Calculated properties

[r2SCAN] orthorhombic ScPdZn (Cmcm, #63): real part of the relative permittivity at 633 nm = -5.7, absorptive part ε_2 of the complex permittivity for 633 nm light = 11
[r2SCAN] orthorhombic V5CP2 (Pbam, #55): real part of the relative permittivity at 633 nm = -0.39, absorptive part ε_2 of the complex permittivity for 633 nm light = 27
[r2SCAN] tetragonal Ca2CoPdN (P4/mmm, #123): real part of the relative permittivity at 633 nm = -1.4, absorptive part ε_2 of the complex permittivity for 633 nm light = 15
[r2SCAN] tetragonal TiNbAl2 (P4/mmm, #123): real part of the relative permittivity at 633 nm = -1.7, absorptive part ε_2 of the complex permittivity for 633 nm light = 15
[r2SCAN] Y2Sc (R3m): real part of the relative permittivity at 633 nm = -2.4, absorptive part ε_2 of the complex permittivity for 633 nm light = 19
[r2SCAN] NdRuGe (P4/nmm): real part of the relative permittivity at 633 nm = 7.7, absorptive part ε_2 of the complex permittivity for 633 nm light = 16
[r2SCAN] monoclinic Sc2Pt2InAl3 (Cm, #8): real part of the relative permittivity at 633 nm = -2.1, absorptive part ε_2 of the complex permittivity for 633 nm light = 19
[r2SCAN] tetragonal YZr2Rh2 (I4/mmm, #139): real part of the relative permittivity at 633 nm = 3.3, absorptive part ε_2 of the complex permittivity for 633 nm light = 20
[r2SCAN] tetragonal Pd4CuAu4 (I4/mmm, #139): real part of the relative permittivity at 633 nm = -8.4, absorptive part ε_2 of the complex permittivity for 633 nm light = 16
[r2SCAN] orthorhombic LaNi5Ge3 (Cmcm, #63): real part of the relative permittivity at 633 nm = -3.4, absorptive part ε_2 of the complex permittivity for 633 nm light = 18
[r2SCAN] cubic NbSn (P2_13, #198): real part of the relative permittivity at 633 nm = 3.3, absorptive part ε_2 of the complex permittivity for 633 nm light = 18
[r2SCAN+rVV10] La6SiP2Te3 (C2/m): real part of the relative permittivity at 633 nm = 6.5, absorptive part ε_2 of the complex permittivity for 633 nm light = 3.8
[r2SCAN] Mg2Pd8Bi (Immm): real part of the relative permittivity at 633 nm = -7.6, absorptive part ε_2 of the complex permittivity for 633 nm light = 16
[r2SCAN] orthorhombic BaSrAgGe3 (Fmmm, #69): real part of the relative permittivity at 633 nm = 8.6, absorptive part ε_2 of the complex permittivity for 633 nm light = 16
[r2SCAN] hexagonal GdAu2Zn3 (P6/mmm, #191): real part of the relative permittivity at 633 nm = -8.0, absorptive part ε_2 of the complex permittivity for 633 nm light = 12
[r2SCAN] monoclinic ScTi2TaN4 (P2/m, #10): real part of the relative permittivity at 633 nm = -11, absorptive part ε_2 of the complex permittivity for 633 nm light = 3.2